ZrAu2 (I4/mmm) | BLYP | cell volume V (Z = 2) 121.3 Å³ | volume per atom 20.21 Å³
rhombohedral CeLuSb2 (R-3m) | r²SCAN | cell volume V (hexagonal axes, Z = 3) 371.9 Å³
Ca7ZnRu2O12 (R32) | r²SCAN | cell volume V (hexagonal axes, Z = 3) 825.1 Å³
tetragonal Mg2CdZnO4 (P-42m) | PBEsol | cell volume V 102.9 Å³ | number of formula units Z 1
trigonal Al2WO6 (P-31m) | PET-OMat-S (machine-learned potential) | cell volume V (9 atoms) 87.00 Å³ | volume per atom 9.667 Å³
rhombohedral ordered Cd0.5Zn0.5S (R3m) | PBE | cell volume V (hexagonal axes) 275.2 Å³ | number of atoms in the cell 12
monoclinic NbRu3O8 (C2/m) | r²SCAN | cell volume V (24 atoms) 260.3 Å³
FePt5Zn4 (P4/mmm) | HSE06 | cell volume V (10 atoms) 143.0 Å³ | volume per atom 14.30 Å³
B1 silver chloride | PET-OMat-S+D3(BJ) (machine-learned potential) | cell volume V (Z = 4) 166.7 Å³
monoclinic BiAl(BO3)2 (C2) | r²SCAN | cell volume V 269.6 Å³ | number of formula units Z 2 | volume per atom 13.48 Å³
Lu4Cu3Ag (Im-3m) | r²SCAN | cell volume V (16 atoms) 317.9 Å³
monoclinic HfNF (P21/m) | r2SCAN+rVV10 | cell volume V (6 atoms) 73.98 Å³ | volume per atom 12.33 Å³
orthorhombic Sn2Pb2CGe3 (Pmm2) | PET-OMat-S (machine-learned potential) | cell volume V (8 atoms) 222.5 Å³ | volume per atom 27.81 Å³
cubic titanium difluoride (Fm-3m) | PBEsol | cell volume V (12 atoms) 132.2 Å³ | volume per atom 11.02 Å³
rock-salt barium telluride | PBEsol | cell volume V 334.5 Å³ | number of atoms in the cell 8
orthorhombic V2Ni3 (Cmcm) | r²SCAN | cell volume V 229.9 Å³ | number of formula units Z 4
YMn3Ni2 (P6/mmm) | r²SCAN | cell volume V 93.78 Å³ | number of formula units Z 1
monoclinic Co4Fe5Ge3O16 (C2) | r²SCAN | cell volume V 579.0 Å³ | number of atoms in the cell 56 | volume per atom 10.34 Å³
orthorhombic ScCoPtAg (Pmmm) | PET-OMat-S (machine-learned potential) | cell volume V 62.34 Å³ | number of formula units Z 1
triclinic C14H14Cl2N2OZn (P-1) | rVV10 (remark: doubtful: the cell isn't fully relaxed) | cell volume V (Z = 2) 718.0 Å³
trigonal Zr30BeIn4CBi18 (P31m) | r²SCAN | cell volume V 1221 Å³ | number of atoms in the cell 54 | volume per atom 22.61 Å³
trigonal CaPbVCl6 (P-31c) | r2SCAN+U+rVV10 | cell volume V (18 atoms) 477.9 Å³
rhombohedral Ta2Co3Ir (R-3m) | r²SCAN | cell volume V (hexagonal axes, Z = 3) 246.7 Å³
cubic barium titanate (Pm-3m) | MACE-MPA-0 (machine-learned potential) | cell volume V (5 atoms) 65.52 Å³
triclinic C16H17NO2S (P-1) | r2SCAN+rVV10 | cell volume V (74 atoms) 663.8 Å³
tetragonal copper(II) selenide (P4/nmm) | r²SCAN | cell volume V 78.44 Å³ | number of formula units Z 2
orthorhombic lithium aluminum telluride (Amm2) | PBE+D3 | cell volume V (8 atoms) 209.9 Å³
orthorhombic W6MoRh (Cmmm) | HSE06 | cell volume V 248.2 Å³ | number of formula units Z 2
cubic CsLiSeO4 (F-43m) | PBEsol | cell volume V (28 atoms) 543.0 Å³
rhombohedral MgHgZn3S5 (R3m) | PET-MAD-S 1.6 (machine-learned potential) | cell volume V (hexagonal axes) 641.8 Å³ | number of formula units Z 3 | volume per atom 21.39 Å³
BeZnSe2 (P3m1) | PET-OMat-S (machine-learned potential) | cell volume V 81.78 Å³ | number of atoms in the cell 4
triclinic Ag8CuHg4Ge3O16 (P1) | r²SCAN | cell volume V (Z = 1) 459.2 Å³ | volume per atom 14.35 Å³